Computed values

| compound | symmetry | theory | remark | magnetic moment per formula unit [μB] |
|---|---|---|---|---|
| Al3CoHf2Ir2Zr | Amm2, No. 38 | r²SCAN | - | 0.79 |
| AlNb2O6 | P42/mnm, No. 136 | r²SCAN | - | 0.00 |
| AsO7V3 | R3m, No. 160 | PBE+U | another spin order may be lower | 6.00 |
| SrCaMnTiO6 | Pc | r²SCAN | - | 0.00 |
| HgNb2O6 | Pbcn, No. 60 | r²SCAN | - | 0.00 |
| CoTa | P4/nmm, No. 129 | GGA-PBEsol | doubtful: it relaxed to a cell whose proportions differ from the given one's by over 8% | 0.14 |
| Br2Cl6Ga2V | P-3, No. 147 | r2SCAN+U+rVV10 | - | 0.00 |
| alpha-BiFeO3 | - | TM | - | 0.00 |
| AuKTe | P63/mmc, No. 194 | rev-vdW-DF2 | - | 0.00 |
| Ge3Hf2Sb | P21/m, No. 11 | r²SCAN | - | 0.00 |
| Sc3SiS2 | Immm | r2SCAN+rVV10 | - | 0.00 |
| tetragonal scheelite BiO4V | - | r2SCAN+rVV10 | - | 0.00 |
| BGa15N16 | Im-3m, No. 229 | r2SCANh | - | 0.00 |
| MgIr2 | P63/mmc | r²SCAN | - | 0.00 |
| MnPd5 | P-62m, No. 189 | r²SCAN | the magnetic order is undecided | 5.60 |
| MgO2Zn | Imma, No. 74 | HSE | - | 0.00 |
| Au2Lu3Pd7 | P4/mmm, No. 123 | r2SCAN+rVV10 | - | 0.00 |
| AsCsHfMnS2 | Cmcm, No. 63 | HSE | - | 0.00 |
| LaPd4S8Th | I-4, No. 82 | r2SCAN+rVV10 | - | 0.00 |
| CaMn5P3 | Cmcm, No. 63 | r²SCAN | - | 3.10 |
| Fe3Si | P63/mmc | optB86b-vdW | - | 4.60 |
| Ti5Sn17O38(AsO6)(AsO4) | C2 | r2SCANh | - | 0.00 |
| MnO6W2 | P1, No. 1 | PBE+U | another spin order may be lower | 7.00 |
| SmZn2 | Imma, No. 74 | r²SCAN | 4f moments left out | 0.00 |
| Ta3Fe | P4/mmm | HSE | - | 0.45 |
| PtSSi | P213, No. 198 | r2SCAN+rVV10 | - | 0.00 |
| AuNi4 | C2/m, No. 12 | HSE | another spin order may be lower | 3.65 |
| CFe2Ge2Ho2 | C2/m, No. 12 | r²SCAN | 4f moments left out | 0.00 |
| zincblende SZn | - | HSE | - | 0.00 |
| BaBi2MnO8 | C2/m, No. 12 | HSE | another spin order may be lower | 3.0 |
| FeTa | Pm-3m, No. 221 | r²SCAN | - | 1.0 |
| Mn2SSe | P3m1, No. 156 | GGA-PBEsol | not the ground state | 9.78 |